First-principles data

Mo2CoIr [Pmm2] | DFT-r2SCAN | magnetic moment 0.00 μB per formula unit
Al1 Fe1 Ta1 [Imma, no. 74] | DFT-r2SCAN | magnetic moment per formula unit 0.00 μB
Fe2 Ni2 Pd1 Pt2 [C2/m, no. 12] | BEEF-vdW | net magnetic moment 8.11 μB/formula unit
Zr4CrN5 [R-3m] | DFT-PBEsol (remark: another spin order may be lower) | magnetic moment 1.97 μB per formula unit
O7 Sn1 Ta2 [I-4m2, no. 119] | r2SCAN+rVV10 | net magnetic moment 0.00 μB/formula unit
Co1 Rh1 [R-3m, no. 166] | DFT-PBE (remark: another spin order may be lower) | total magnetic moment 2.3 μB per formula unit
Fe2 O8 V3 [Cmc2_1, no. 36] | r2SCAN+U | total magnetization per formula unit 0.00 μB
Ba1 Na2 O6 Si2 [P2_1, no. 4] | r2SCAN+rVV10 | net moment 0.00 μB/formula unit
Sr5Cr5O14 [R-3m] | r2SCAN+U | net moment 0.00 μB/formula unit
ScZrN2 [R-3m] | DFT-r2SCAN | net magnetic moment 0.00 μB per formula unit
MnGeS2 [Pmmm] | DFT-PBE | net magnetic moment 0.00 μB per formula unit
Hf1 Ta1 Tc2 [Fm-3m, no. 225] | DFT-r2SCAN | total magnetization per formula unit 0.00 μB
ScNi2Sb2 [P4/nmm] | DFT-r2SCAN | magnetic moment per formula unit 0.00 μB
Li1 Mn1 Te2 [P3m1, no. 156] | DFT-PBE | total magnetic moment 4.01 μB per formula unit
NiNbO4 [P-1] | DFT-r2SCAN | total spin moment 0.00 μB per formula unit
Fe1 Pd2 Rh1 [I-4m2, no. 119] | DFT (LDA) (remark: another spin order may be lower) | magnetic moment per formula unit 3.50 μB
Co1 Fe1 Ni2 [P4/mmm, no. 123] | DFT-PBEsol | total magnetization per formula unit 5.63 μB
Ba1 Cu1 O5 Y2 [Pnma, no. 62] | r2SCAN+D3 (remark: in its own antiferromagnetic order) | net magnetic moment 0.00 μB/formula unit
Mg1 Ru1 Sn2 [Cmcm, no. 63] | r2SCAN+rVV10 (remark: the magnetic order is undecided) | magnetic moment per formula unit 0.19 μB
Cd2 Cu1 Ga1 Te4 [I-4, no. 82] | HSEsol | magnetic moment 0.00 μB/formula unit
Hg1 Mn1 S2 [C2/m, no. 12] | DFT-r2SCAN | total spin moment per formula unit 0.00 μB
Co3 Mn2 Si1 [Cmmm, no. 65] | DFT-r2SCAN | magnetic moment 9.15 μB/formula unit
Ge1 S3 Tl2 [P-1, no. 2] | r2SCAN+rVV10 | magnetic moment 0.00 μB per formula unit
Fe4 Ge4 Zr3 [Immm, no. 71] | DFT-r2SCAN | net magnetic moment 0.00 μB per formula unit